Computed values

monoclinic In6S7 (P21/m), electrons in the conduction band | HSE06+SOC | thermopower at 300 K for a doping level of 1e+18 cm⁻³ -395 uV/K | thermopower at 300 K for a doping level of 1e+19 cm⁻³ -212 uV/K | thermopower at 300 K for a doping level of 1e+20 cm⁻³ -102 uV/K | thermopower at 300 K for a doping level of 1e+21 cm⁻³ -30 uV/K
orthorhombic BaLaAuS3 (Cmcm) | r2SCAN+rVV10 | volume per atom 25.6 A^3/atom
Pt(110)/monolayer ZrSe3 contact | r2SCAN+rVV10 (remark: the sheet didn't stay whole) | work per unit area to rigidly separate the interface 2.210 J/m² | vertical separation dz at the interface 2.401 Å | contact work function 5.608 eV | vacuum-level shift ΔE_vac upon sheet adsorption -0.617 eV
orthorhombic W3VSe4Te4 (Pmm2) | rVV10 | formation energy -0.25 eV atom⁻¹
cubic Mn4AuS8 (F-43m) | r²SCAN | Au 5d PDOS per atom integrated over occupied states 9.4 | barycentre of the filled part of the Au 5d band referenced to the Fermi energy -4.31 eV | Mn 3d PDOS per atom integrated over occupied states 5.2 | barycentre of the filled part of the Mn 3d band referenced to the Fermi energy -3.94 eV | S 3p PDOS per atom integrated over occupied states 4.6 | barycentre of the filled part of the S 3p band referenced to the Fermi energy -3.79 eV
orthorhombic Mg5Y (Cmmm) | GGA-PBEsol | volume per atom 24.0 A^3/atom
orthorhombic Na2GeBrCl3 (Amm2) | GGA-PBEsol | volume per atom 25.8 A^3/atom
La3Ag3Zn8 (Immm) | r²SCAN | T_vis of a 10 nm film 25 % | width of the hyperbolic region 0.00 eV | average interband dielectric loss factor ε″ over the 800–2500 nm band 54
monoclinic Li2Pb3USe6 (C2/m) | HSE | calculated minimum direct energy gap 1.93 eV
Lu4Zr3O12 (P1) | r2SCAN shifted to the HSE06 gap | n(589 nm) at 56° from the b axis 2.02 | n(589 nm) at 20° from the a axis 2.05 | refractive index (589 nm, 35° from c) 2.06
hexagonal CaRh3B2(11-20) (P6/mmm), terminated by half a layer of Rh, with CaRhB2 beneath | r²SCAN | electron work function 3.90 eV
rhombohedral Nb2Ru3Si2 (R3m) | r2SCAN shifted to the HSE06 gap | index of refraction at 589 nm for light polarized perpendicular to the c-axis 6.60 | refractive index n in the crystallographic c direction at λ = 589 nm 6.17
monoclinic Ta2RhSe6 (C2/m) | r2SCAN+rVV10 (remark: metallic, and in good metals electrons carry most of the heat) | Pugh's ductility index (B/G) 1.86 | longitudinal elastic wave velocity (vl) 2.95 km s⁻¹ | transverse elastic wave velocity vt 1.65 km s⁻¹ | Debye sound velocity vD 1.83 km s⁻¹ | θ_Debye 194 K | glass limit of κ_lat 0.44 W m-1 K-1
w-AlN, (Y_Al–Zn_Al) defect complex | r²SCAN | pairing energy ((Y_Al–Zn_Al)^1+ formed from Y_Al^0 + Zn_Al^1+, positive means attraction) 0.23 eV | pairing energy ((Y_Al–Zn_Al)^0 formed from Y_Al^0 + Zn_Al^0, positive means attraction) 0.25 eV | pairing energy ((Y_Al–Zn_Al)^1- formed from Y_Al^0 + Zn_Al^1-, positive means attraction) 0.05 eV
triclinic C9H13Cl2CuN3 (P-1) | r2SCAN+rVV10 | principal component of the electric field gradient at the copper site -10.5 ×10²¹ V/m² | η of the EFG at Cu 0.16 | Cu quadrupolar coupling magnitude 55.7 MHz | highest-frequency Cu NQR line 28.0 MHz
DyTaO4 (P2/c), at 300 K | r²SCAN | lattice thermal conductivity 7.1 W m-1 K-1 | isotopically pure lattice thermal conductivity 7.1 W m-1 K-1 | lattice contribution to the thermal conductivity with 100 nm grains 4.8 W m-1 K-1 | thermal diffusivity of the lattice 2.8 mm²/s | CV 2.58 MJ/(m³ K) | heat-capacity-weighted anharmonic linewidth-to-frequency ratio in percent 1.9
tetragonal PtPdZnGa (P4mm) | PET-OMAD-S (machine-learned potential) | C44 61.84 GPa | Poisson's ratio (Voigt–Reuss–Hill average) 0.367 | isotropic aggregate VP 4.223 km s⁻¹ | polycrystalline transverse sound velocity 1.933 km s⁻¹ | Debye temperature (elastic) 268.5 K
rhombohedral Hf2GaN(10-11) (R-3m), Ga-terminated, with Hf beneath | r²SCAN | electron work function 3.91 eV
rhombohedral YScIn2O6 (R3) | HSE | ε_inf 3.97 | refr. index 1.99 | birefringence δ 0.051 | R (below Eg) 0.110 | electronic polarizability αe 15.4 Å³ per formula unit
F-43m InSb(110) on P42/mnm MnF2(100) | r2SCAN+rVV10 | separation work 0.552 J/m² | shortest film–substrate distance 2.29 Å | interface dipole (ID) -0.219 eV
monoclinic Sc4SnAsTe2 (P2/m) | r²SCAN | unscreened plasma frequency 3.23 eV | square root of the mean-square Fermi velocity 5.39 ×10⁵ m/s | ρ·λ 25.8 ×10⁻¹⁶ Ω m² | min. plasma freq. 2.94 eV | maximum plasma frequency 3.43 eV | ρλ product along the best axis 23.1 ×10⁻¹⁶ Ω m²
R-3m Sb2Te2Se(0001) on P-3m1 Ac2O3(0001) | r2SCAN+rVV10 | separation work 0.419 J/m² | shortest film–substrate distance 3.61 Å | interface dipole (ID) 0.0649 eV
monoclinic Li3Mn2PuS6 (C2/m) | r²SCAN | closest Mn–S contact distance 2.47 Å | closest Li–S contact distance 2.53 Å | closest Pu–S contact distance 2.66 Å
P63/m Ti3Se4(11-20) on Pm-3m YZn(100), fit 3 | r2SCAN+rVV10 | separation work 1.90 J/m² | shortest film–substrate distance 2.74 Å | contact potential difference V_CPD 1.28 eV